compound	space group	functional	remark	result
orthorhombic AlY₃C₃	Pmma	r2SCAN with spin–orbit coupling	The undoped crystal's own electrons and holes change the coefficient by 10 μV/K or more up to 10²¹ per cm³ at 300 K, up to 10²¹ at 600 K and up to 10²¹ at 900 K, and the second set's often at heavier doping and lower temperature too. Those values, of which some even have their sign reversed, hang on the overlap, and on giving electrons and holes the same relaxation time. r2SCAN can close a real gap. HSE06 gives these bands no gap	ratio of a-axis electrical conductivity to relaxation time at 300 K without doping 260 ×10¹⁸ per Ω m s; ratio of a-axis electrical conductivity to relaxation time at 600 K without doping 250 ×10¹⁸ per Ω m s; ratio of a-axis electrical conductivity to relaxation time at 900 K without doping 250 ×10¹⁸ per Ω m s; intrinsic σ/τ along b at 300 K 290 ×10¹⁸ per Ω m s; intrinsic σ/τ along b at 600 K 290 ×10¹⁸ per Ω m s; intrinsic σ/τ along b at 900 K 280 ×10¹⁸ per Ω m s
Lu2CCl2	R-3m	r2SCAN with spin–orbit coupling	The undoped crystal's own electrons and holes change the coefficient by 10 μV/K or more up to 10¹⁹ per cm³ at 900 K, and the second set's often at heavier doping and lower temperature too. Those values hang on the gap, and on giving electrons and holes the same relaxation time. r2SCAN usually makes a gap too narrow. HSE06 gives these bands a gap of 1.68 eV	intrinsic σ/τ at 600 K 0.00035 ×10¹⁸ per Ω m s; intrinsic σ/τ at 900 K 0.027 ×10¹⁸ per Ω m s
theta-tantalum(III) nitride	P6̄m2	HSE06 with spin–orbit coupling	-	ratio of a-axis electrical conductivity to relaxation time at 300 K without doping 3.2 ×10¹⁸ per Ω m s; ratio of a-axis electrical conductivity to relaxation time at 600 K without doping 5.4 ×10¹⁸ per Ω m s; ratio of a-axis electrical conductivity to relaxation time at 900 K without doping 8.7 ×10¹⁸ per Ω m s; undoped conductivity σ along lattice vector c divided by scattering time τ at 300 K 3.4 ×10¹⁸ per Ω m s; undoped conductivity σ along lattice vector c divided by scattering time τ at 600 K 5.3 ×10¹⁸ per Ω m s; undoped conductivity σ along lattice vector c divided by scattering time τ at 900 K 7.8 ×10¹⁸ per Ω m s
hexagonal PdLaP	P6₃/mmc	HSE06 with spin–orbit coupling	-	intrinsic σ/τ at 300 K 57 ×10¹⁸ per Ω m s; intrinsic σ/τ at 600 K 58 ×10¹⁸ per Ω m s; intrinsic σ/τ at 900 K 62 ×10¹⁸ per Ω m s